Computed values

formula & space group & theory & remark & result \\
\hline
KAuF4 & I4/mcm & DFT (PBE) & - & conventional cell volume 446.5 Å³; number of atoms in the cell 24 \\
Re$_2$MoS$_5$Te & Cm, monoclinic & r2SCAN+D3(BJ) & - & conventional cell volume 344.7 Å³; number of atoms in the cell 18; volume per atom 19.15 Å³ \\
HfV2H4 & I41/a & DFT (PBEsol) & - & conventional cell volume (28 atoms) 222.6 Å³; volume per atom 7.950 Å³ \\
KAuSe & Cmcm & WC & doubtful: it relaxed to a cell whose proportions differ from the given one's by over 8% & conventional cell volume 345.7 Å³; number of formula units Z 4 \\